r2SCAN+rVV10 gives InSnGeTe (space group R3̄m, rhombohedral) a cell volume V (hexagonal axes, 24 atoms) of 770.6 Å³. DFT-PBE predicts that TbCo₂Ge (space group Pnma, orthorhombic) has a cell volume V (Z = 4) of 254.1 Å³. DFT-r2SCAN gives PON (space group Cc) a cell volume V (Z = 4) of 150.6 Å³. r2SCAN+rVV10 predicts that Rb₆K₂O (space group I4/mmm, tetragonal) has a cell volume V of 1219 Å³ and a number of formula units Z of 2. DFT-r2SCAN predicts that Pd₂Zn₄GaAl (space group P6̄m2, hexagonal) has a cell volume V of 122.9 Å³, a number of formula units Z of 1 and a volume per atom of 15.36 Å³. Stillinger-Weber (force field) predicts that Hg₅STe₄ (space group Imm2, orthorhombic) has a cell volume V of 634.4 Å³ and a number of atoms in the cell of 20. DFT-r2SCAN predicts that Al₂Te₄O₁₁ (space group P2₁/c, monoclinic) has a cell volume V (Z = 2) of 488.6 Å³. LAK predicts that rutile-type magnesium hydride has a cell volume V (6 atoms) of 60.33 Å³ and a volume per atom of 10.05 Å³. BEEF-vdW gives Hf6VSb2 (space group P-62m) a cell volume V of 191.8 Å³, a number of formula units Z of 1 and a volume per atom of 21.31 Å³. DFT-r2SCAN gives BaAg(SO₄)₂ (space group C2/m, monoclinic) a cell volume V (Z = 2) of 362.6 Å³ and a volume per atom of 15.11 Å³. r2SCAN+U predicts that CaNi₂O₄ (space group Pnma, orthorhombic) has a cell volume V (Z = 4) of 276.1 Å³. DFT-r2SCAN gives Zr7C2 (space group P63/mmc) a cell volume V (18 atoms) of 353.3 Å³. DFT (LDA) predicts that MgZnSSe (space group Pm, monoclinic) has a cell volume V of 173.4 Å³ and a number of atoms in the cell of 8. GFN1-xTB (tight binding) gives Ga4PAs2Sb (space group Cm) a cell volume V of 396.2 Å³ and a number of formula units Z of 2. MACE-MPA-0 (machine-learned potential) gives YZn₂ (space group Fd3̄m, cubic) a cell volume V of 456.3 Å³, a number of formula units Z of 8 and a volume per atom of 19.01 Å³. DFT-r2SCAN gives D022 MoNi₃ a cell volume V of 92.48 Å³ and a number of atoms in the cell of 8. r2SCANh predicts that CuBS₂ (space group I4̄2d, tetragonal) has a cell volume V of 225.0 Å³ and a number of formula units Z of 4. DFT-PBE gives monoclinic yttrium oxide a cell volume V of 419.4 Å³ and a number of formula units Z of 6. TPSS gives K₂SnWO₆ (space group P4/mmm, tetragonal) a cell volume V (Z = 1) of 130.9 Å³. PET-OMat-S+D3(BJ) (machine-learned potential) gives NaKInGaF₆ (space group F4̄3m, cubic) a cell volume V of 592.6 Å³ and a number of formula units Z of 4. DFT-PBEsol gives TiPtAl₅ (space group P4/mmm, tetragonal) a cell volume V (Z = 1) of 113.7 Å³. DFT-PBEsol gives Y4NbV3Si4 (space group I-42m) a cell volume V (24 atoms) of 452.5 Å³. r2SCAN+rVV10 predicts that HfTi₃Ge₇TcF₃₂ (space group Cm, monoclinic) has a cell volume V of 1285 Å³ and a number of atoms in the cell of 88. DFT-r2SCAN predicts that LaPtNbO₆ (space group Pna2₁, orthorhombic) has a cell volume V (Z = 4) of 464.8 Å³.